Computed values

Calculations on Sn2ZrO6 in No. 162 with r²SCAN yield a density of 6.41 g/cm³, an energy above competing phases of 99 meV/atom and a cohesive energy of 5.64 eV/atom.
With LDA, we obtain for MoRu in No. 164 a density of states within about 0.2 eV of the Fermi level of 0.873 states/eV per atom and a mean Fermi velocity of 4.525 10⁵ m/s.